First-principles data

Within MACE-MPA-0 (machine-learned potential), iron cobalt silicide (FeCo4Si) in C2/m is found to have a softest optical mode frequency at q = 0 (negative if unstable) of 78.19 cm⁻¹. Within GGA-PBEsol, BiSbV2O8 in P2 is found to have a softest optical mode frequency at q = 0 (negative if unstable) of 31.99 cm⁻¹. Within r2SCAN+D3(BJ), InGa7Se6S2 in P3m1 (at 1 GPa) is found to have a softest optical mode frequency at q = 0 (negative if unstable) of 15.29 cm⁻¹. Within GGA-PBEsol, HfZrW2V4Ge4 in I4mm is found to have a softest optical mode frequency at q = 0 (negative if unstable) of 74.02 cm⁻¹. YScPt in P4/nmm was studied in HSE, where its softest optical mode frequency at q = 0 (negative if unstable) equals -71.50 cm⁻¹. Within MACE-MPA-0 (machine-learned potential), Ga3Al2P2Sb3 in R3m is found to have a softest optical mode frequency at q = 0 (negative if unstable) of 34.63 cm⁻¹. Within GGA-PBEsol, Cd2SSe in I-42d is found to have a softest optical mode frequency at q = 0 (negative if unstable) of 45.20 cm⁻¹. Within PET-OMAD-S (machine-learned potential), Y6AlSn in P4/mmm is found to have a softest optical mode frequency at q = 0 (negative if unstable) of 89.60 cm⁻¹. Within r²SCAN, In3Al2GaP6 in C2/m is found to have a softest optical mode frequency at q = 0 (negative if unstable) of 66.49 cm⁻¹. AgIn3Sb2Te2 in P-4m2 (+3% biaxial strain in the (001) plane) was studied in r²SCAN, where its softest optical mode frequency at q = 0 (negative if unstable) equals 29.98 cm⁻¹. Within PET-OMAD-S (machine-learned potential), the Sc-Ta-Ru compound ScTa2Ru3 in P4/mmm is found to have a softest optical mode frequency at q = 0 (negative if unstable) of 79.36 cm⁻¹. CdPb3S2Se2 in Pmm2 (cell parameters taken from MgPb3S2Se2) was studied in GGA-PBEsol, where its softest optical mode frequency at q = 0 (negative if unstable) equals 33.37 cm⁻¹.